{"formula": "Zn2STe", "sg": "#160", "case": "+0.75% biaxial strain parallel to (0001)", "xc": "PBE+D3(BJ)", "energy relative to the unstrained cell [meV/atom]": 0.721, "mean in-plane stress, positive in tension [GPa]": 0.863}
{"formula": "zinc germanium dinitride", "sg": "#166", "case": "-3.6% biaxial strain parallel to (0001), zero out-of-plane strain", "xc": "DFT-PBE", "energy relative to the unstrained cell [meV/atom]": 44.21, "mean in-plane stress, positive in tension [GPa]": -21.59}
{"formula": "PtS", "sg": "P42/mmc", "case": "-2.25% uniaxial strain along [001]", "xc": "GFN1-xTB (tight binding)", "remark": "doubtful: it relaxed to a cell whose proportions differ from the given one's by over 8%", "energy relative to the unstrained cell [meV/atom]": 2.401, "uniaxial stress, positive in tension [GPa]": -1.873}
{"formula": "SiGe", "sg": "#187", "case": "+3.6% biaxial strain parallel to (0001), zero out-of-plane strain", "xc": "DFT-r2SCAN", "energy relative to the unstrained cell [meV/atom]": 34.66, "mean in-plane stress, positive in tension [GPa]": 6.801}
{"formula": "niobium monoarsenide", "sg": "#109", "case": "+2% biaxial strain parallel to (001), zero out-of-plane strain", "xc": "PET-OMAD-S (machine-learned potential)", "energy relative to the unstrained cell [meV/atom]": 16.17, "mean in-plane stress, positive in tension [GPa]": 7.168}
{"formula": "hexagonal LiO", "sg": "P63/mmc", "case": "+3% biaxial strain in the (11-20) plane, other dimensions held", "xc": "DFT-PBEsol", "energy relative to the unstrained cell [meV/atom]": 6.615, "mean in-plane stress, positive in tension [GPa]": 4.861}